First-principles data

crystal  symmetry  case  theory  remark  result
monoclinic AcH(CN$_{2}$)  P2$_{1}$/m, No. 11  -  r2SCAN+SOC  -  valence-band spin splitting 0.00 meV; valence-band spin-splitting constant 0.00 eV Å; conduction-band spin splitting Δ$_{c}$ 0.00 meV; k-linear conduction-band spin-splitting coefficient 0.00 eV Å
tetragonal NdTeCl  P4/nmm, No. 129  free carriers (electrons)  HSE06 hybrid DFT  -  Seebeck coefficient (1e+18 cm⁻³ doping, 300 K) -372 μV/K; Seebeck coefficient (1e+19 cm⁻³ doping, 300 K) -185 μV/K; Seebeck coefficient (1e+20 cm⁻³ doping, 300 K) -54 μV/K
CuPtF6  P-1  -  HSE06 hybrid DFT  -  calculated smallest direct gap 3.54 eV; calculated electronic band gap E$_{g}$ with SOC included 3.52 eV
orthorhombic NbBr$_{2}$F$_{2}$  Immm, No. 71  -  r2SCAN+rVV10  -  d$_{NN}$(Nb–F) 1.88 Å; d$_{NN}$(Nb–Br) 2.56 Å
triclinic TlIn$_{2}$AlF$_{6}$  P$\bar{1}$, No. 2  -  r2SCAN meta-GGA  -  density of states effective mass for electrons 0.84 mₑ; effective conduction band density of states (300 K) 1.9e+19 cm^-3; energy separation to the next conduction band 1.26 eV; hole effective mass 1.1 mₑ; valence band DOS mass 2.8 mₑ; effective DOS N$_{v}$ (T = 300 K) 1.2e+20 cm^-3
monoclinic CaLaFeCrO$_{6}$  Pc, No. 7  -  r2SCAN+U  -  linear pressure coefficient of E$_{g}$ -2.9 meV/GPa; calculated slope of E$_{g}$ versus the natural logarithm of volume 0.54 eV; calculated change in the smallest direct energy gap per unit volumetric strain 0.57 eV; logarithmic volume derivative of the magnetic moment 0.20; bulk modulus (K) 186 GPa
tetragonal Tl$_{2}$AgScCl$_{6}$  I4/m, No. 87  -  r2SCAN+rVV10  -  calculated smallest direct gap including spin–orbit coupling (SOC) 3.24 eV
tetragonal Y$_{8}$Sn$_{5}$Ge  I$\bar{4}$, No. 82  -  r2SCAN meta-GGA  metallic, and in good metals electrons carry most of the heat  Pugh's ductility index (B/G) 1.66; longitudinal wave speed c$_{L}$ 4.47 km s⁻¹; shear-wave speed c$_{s}$ 2.58 km s⁻¹; average speed of sound 2.87 km s⁻¹; θ$_{Debye}$ 281 K; κ$_{min}$ 0.58 W/m-K
orthorhombic Cu$_{5}$Zn$_{7}$In  Imm2, No. 44  -  r2SCAN meta-GGA  -  Cu 3d orbital occupancy per atom 9.8; centroid of the occupied Cu 3d PDOS (E$_{F}$ = 0) -3.57 eV; Zn 3d orbital occupancy per atom 10; centroid of the occupied Zn 3d PDOS (E$_{F}$ = 0) -7.92 eV; In 5s orbital occupancy per atom 1.5; centroid of the occupied In 5s PDOS (E$_{F}$ = 0) -5.83 eV
tetragonal Y$_{2}$Pt$_{3}$AuGa$_{4}$  P$\bar{4}$m2, No. 115  -  r2SCAN meta-GGA  -  imaginary part of the dielectric constant due to interband transitions at 3 eV 7.2; imaginary part of the dielectric constant due to interband transitions at 5 eV 7.3
triclinic Na$_{2}$CdZn$_{3}$AlGaO$_{8}$  P1, No. 1  -  DFT (PBEsol)  -  softest optical mode frequency at q = 0 (negative if unstable) 79.62 cm-1; one-third of the trace of the high-frequency dielectric tensor 3.860; static refractive index n(0) averaged over directions 1.965
zinc-blende CdTe  -  -  r2SCAN meta-GGA  -  phonon-induced slope of E$_{g}$(T) at 300 K without thermal expansion -0.33 meV/K; band gap ZPR at fixed lattice parameters -34 meV; constant-volume vibrational band-gap renormalisation at 300 K -118 meV